Pd6Ga2Sb (space group P-62m) was studied in r2SCAN meta-GGA, where its mean Bader charge (Pd) equals -0.30 e, its mean Bader charge (Ga) equals 0.60 e and its mean Bader charge (Sb) equals 0.61 e.
Within r2SCAN meta-GGA, ordered Sr0.75Ca0.25ClF (space group #99) is found to have a mean Bader charge (Sr) of 1.68 e, a mean Bader charge (Ca) of 1.69 e, a mean Bader charge (Cl) of -0.82 e and a mean Bader charge (F) of -0.86 e.